Calculated properties

Calculations on FrCaBr3 (Pm-3m) with r2SCAN+rVV10 yield a nearest neighbours (Ca–Br) of 2.84 Å and a nearest neighbours (Fr–Br) of 4.01 Å.

With HSE06, we obtain for CaMgSn2Se4 (P2/m) a theoretical band gap of 0.8 eV.

Calculations on ordered Mg0.25Zn0.75Se0.25Te0.75 (R3m) with SG4 yield a formation energy of -0.5 eV/atom.

With r²SCAN, we obtain for the (001) surface of Co3Al2Si3 (P-1) (ending in Al over Co and Si) a work function of 4.5 eV.

With r2SCAN+rVV10 with HSE06 band edges, we obtain for a film of MgO2H2(0001) (P-3m1) on BeTe(110) (F-43m) a valence offset (film less substrate) of -0.249 eV and a conduction offset (film less substrate) of 3.91 eV.

Calculations on a Br vacancy in Cs2RbGe2Br7 (C2/m) (at (0, 0.5, 0) on the 2b Wyckoff position) with r2SCAN+rVV10 with HSE06 band edges (remark: further charges may be stable) yield a unpaired electrons (charge +1) of 0.00, a unpaired electrons (charge 0) of 1 and a unpaired electrons (charge -1) of 0.00.

With r²SCAN, we obtain for ordered MnCoGe0.25Si0.75 (Pm) a formation energy of -0.4 eV/atom.

With rVV10, we obtain for C4MnNO5 (C2/c) a theoretical band gap of 2.1 eV.

Calculations on Pd2CuSn (Pmma) with r²SCAN yield an electrons per atom (filled shells, Sn 5p) of 2.7 and a band centre from the Fermi level (filled shells, Sn 5p) of -4.40 eV.

With r2SCAN shifted to the HSE06 gap + spin-orbit coupling, we obtain for Rb2Pa2O5F2 (I4/mmm) a refractive index at long wavelengths of 1.75, an electronic permittivity of 3.05, a refractive index at 589 nm of 1.77, a birefringence at long wavelengths of 0.077, a birefringence at 589 nm of 0.084 and a Abbe number of 37.

With r2SCAN+U, we obtain for K3Cr3TiO8 (R-3m) an energy above hull of 20 meV/atom and a density of 3.92 g/cm³.

With r2SCAN+rVV10 and HSE06, we obtain for KCeSiS4 (P21) a largest shear thickness coupling k2 of 5.2 %, a largest clamped film e31f of 0.36 C/m² and a largest harvesting figure of 1.5 GPa.

Calculations on I4/m Nb5Te4(100) on Cm AlGa3N4(010) [wurtzite (11-20)] with r2SCAN+rVV10 yield a shortest distance across of 2.91 Å and an interface dipole of -0.52 eV.

With HSE06 + spin-orbit coupling, we obtain for Ba2Ca2P2Se (I4/mmm) a undoped Seebeck coefficient (a, 600 K) of -642 μV/K, a undoped Seebeck coefficient (a, 900 K) of -434 μV/K, a undoped Seebeck coefficient (c, 600 K) of 756 μV/K and a undoped Seebeck coefficient (c, 900 K) of 550 μV/K.

Calculations on Ti6Zn5Al (Cmmm) with r²SCAN yield an absorption of a small sphere in water (400 to 700 nm) of 16 μm²/μm³ and an absorption of a small sphere in water (700 to 1350 nm) of 4.1 μm²/μm³.

With r²SCAN, we obtain for Fe-B-Ni metallic glass (24 at.% B and 17 at.% Ni, balance Fe) (remark: a learned potential made the glass) a harmonic heat capacity (100 K) of 0.230 J/(g K), a harmonic heat capacity (150 K) of 0.333 J/(g K), a harmonic heat capacity (200 K) of 0.396 J/(g K), a harmonic heat capacity (250 K) of 0.437 J/(g K), a harmonic heat capacity (300 K) of 0.464 J/(g K) and a harmonic heat capacity (400 K) of 0.496 J/(g K).

With r2SCAN with HSE06 band edges, we obtain for Li at an interstitial site in rubidium hydrogen sulphate (Pc) (remark: further charges may be stable) a transition level above valence band (+1/0) of 4.37 eV and a transition level below conduction band (+1/0) of 3.00 eV.

Calculations on La2Ni6GaSi (C2/m) with r²SCAN yield a formation energy of -0.4 eV/atom.

Calculations on Sc5CSe4 (I4/m) with r²SCAN yield a mean Bader charge (Sc) of 1.63 e, a mean Bader charge (C) of -2.33 e and a mean Bader charge (Se) of -1.45 e.

With r2SCAN+rVV10, we obtain for TlBr(100) (Pm-3m) grown on TiO2(112) (I4_1/amd) a work of separation of 0.286 J/m², a shortest distance across of 2.82 Å and an interface dipole of -0.822 eV.

Calculations on TlBa2PaO6 (C2/m) with r²SCAN yield an energy above hull of 0.0 meV/atom, a cohesive energy of 5.83 eV/atom, a density of 8.04 g/cm³ and a formation energy with spin-orbit coupling of -2.869 eV/atom.

Calculations on Tl5Sn3Br12 (P-62m) with r2SCAN+rVV10 yield a shear modulus of 5.9 GPa, a Young's modulus of 16.1 GPa, a Poisson ratio of 0.36, a density of 5.72 g/cm³, a hydrostatic bulk modulus of 19.8 GPa and a universal anisotropy index of 0.02.

With r²SCAN, we obtain for LiScTi2O6 (R3) a density of 3.84 g/cm³ and a cohesive energy of 6.53 eV/atom.

With r²SCAN, we obtain for YMg5Ir (Cmcm) an elastic constant (C11) of 87.9 GPa, an elastic constant (C12) of 52.5 GPa, an elastic constant (C13) of 46.4 GPa, an elastic constant (C22) of 89.4 GPa, an elastic constant (C23) of 33.7 GPa and an elastic constant (C33) of 77.1 GPa.